Calculations on trigonal Sb$_2$AlP$_2$As [P-3m1] with DFT (r2SCAN) yield a unit-cell volume of 125.0 Å³, a number of atoms in the cell of 6 and a volume per atom of 20.84 Å³. With DFT (r2SCAN), we obtain for B2 ScIr a unit cell volume (2 atoms) of 33.14 Å³. With DFT (LDA), we obtain for rhombohedral ordered CdS$_{0.5}$Te$_{0.5}$ [R3m] a conventional cell volume (hexagonal axes, 12 atoms) of 345.1 Å³. With PET-MAD-S 1.6 (machine-learned potential), we obtain for In2NSb [Pmn21] a unit cell volume (Z = 2) of 184.6 Å³. Calculations on cubic MgLaYAl [F-43m] with optB88-vdW yield a unit cell volume of 427.3 Å³ and a number of atoms in the cell of 16. Calculations on trigonal KAu$_2$CrF$_6$ [P-31m] with r²SCAN+U yield a volume of the unit cell (10 atoms) of 207.4 Å³ and a volume per atom of 20.74 Å³. Calculations on monoclinic K$_2$Sn$_3$Te$_5$ [C2/m] with PET-MAD-S 1.6+D3(BJ) (machine-learned potential) yield a unit cell volume of 714.8 Å³, a number of formula units Z of 2 and a volume per atom of 35.74 Å³. Calculations on tetragonal WGa$_8$ [I4/mmm] with DFT (r2SCAN) yield a cell volume V (Z = 2) of 295.9 Å³. With hybrid DFT (HSE06), we obtain for tetragonal SiSeS [P4/mbm] a volume of the conventional unit cell of 231.3 Å³, a number of formula units Z of 4 and a volume per atom of 19.28 Å³. With r²SCAN+rVV10, we obtain for triclinic ZrC$_2$O$_6$ [P-1] a unit-cell volume of 913.0 Å³, a number of atoms in the cell of 72 and a volume per atom of 12.68 Å³. With hybrid DFT (HSE06), we obtain for monoclinic Be$_2$Ge$_2$P$_3$Sb [C2] a unit cell volume of 305.6 Å³ and a number of formula units Z of 2. With r²SCAN+rVV10, we obtain for Mg3GeSe4 [I-42m] a unit cell volume of 436.7 Å³ and a number of atoms in the cell of 16. Calculations on orthorhombic Ba$_2$GaPSe$_2$ [Pnma] with DFT (r2SCAN) yield a conventional cell volume (24 atoms) of 703.4 Å³. Calculations on tetragonal Al$_5$P$_2$As$_2$Sb [I-4m2] with DFT (r2SCAN) yield a cell volume V of 461.4 Å³ and a number of formula units Z of 2. Calculations on rhombohedral Sn$_2$CO [R-3m] with DFT-PBEsol yield a unit cell volume (hexagonal axes) of 173.7 Å³ and a number of formula units Z of 3. Calculations on monoclinic Ti$_5$C$_3$O$_2$ [C2/m] with DFT (r2SCAN) yield a cell volume (40 atoms) of 400.4 Å³. With DFT (r2SCAN), we obtain for orthorhombic Ba$_3$SrO$_4$ [Cmmm] a volume of the conventional unit cell of 324.2 Å³ and a number of formula units Z of 2. With DFT (r2SCAN), we obtain for tetragonal RhCu$_5$ [P4/mmm] a unit-cell volume of 71.49 Å³, a number of formula units Z of 1 and a volume per atom of 11.91 Å³. Calculations on Zr2TaC2 [C2/c] with hybrid DFT (HSE06) yield a volume of the unit cell (Z = 4) of 292.6 Å³. Calculations on Sr3ZnSb2O9 [P-3m1] with PET-OMat-S (machine-learned potential) yield a conventional cell volume of 200.1 Å³ and a number of atoms in the cell of 15. Calculations on tetragonal Ga$_2$PSb [P4/mmm] with DFT (r2SCAN) yield a cell volume of 81.86 Å³ and a number of formula units Z of 1. Calculations on Zr4PtAg [P4/mmm] with DFT (r2SCAN) yield a conventional cell volume (6 atoms) of 124.2 Å³ and a volume per atom of 20.70 Å³. With AM05, we obtain for hexagonal Zr$_2$RuB [P6$_3$/mmc] a conventional cell volume (8 atoms) of 127.2 Å³. Calculations on cubic RuCoAl$_2$ [Fm-3m] with PET-MAD-S 1.6 (machine-learned potential) yield a cell volume V of 197.3 Å³ and a number of formula units Z of 4. Calculations on InGaAlP3 [Cm] with GFN1-xTB (tight binding) yield a volume of the conventional unit cell of 276.8 Å³ and a number of formula units Z of 2. With DFT-PBEsol, we obtain for PdCu4 [I4/m] a unit cell volume (10 atoms) of 120.3 Å³. Calculations on rhombohedral bismuth telluride with rev-vdW-DF2 yield a volume of the conventional unit cell (hexagonal axes) of 540.4 Å³ and a number of atoms in the cell of 15. Calculations on cubic LaPtB [P2$_1$3] with DFT (r2SCAN) yield a volume of the unit cell (Z = 4) of 220.6 Å³ and a volume per atom of 18.38 Å³. With DFT-PBEsol, we obtain for Heusler MgNi$_2$In [Fm-3m] a volume of the conventional unit cell of 226.7 Å³ and a number of atoms in the cell of 16. With PET-OMat-S (machine-learned potential), we obtain for Ni3GeS4 [Fmm2] a volume of the unit cell (Z = 4) of 546.1 Å³ and a volume per atom of 17.07 Å³. Calculations on MoGeSi [P-62m] with DFT-PBEsol yield a conventional cell volume of 134.3 Å³, a number of atoms in the cell of 9 and a volume per atom of 14.92 Å³. Calculations on monoclinic Cs$_6$AgAu$_2$I$_3$ [C2/m] with r²SCAN+rVV10 yield a conventional cell volume of 1248 Å³ and a number of atoms in the cell of 24.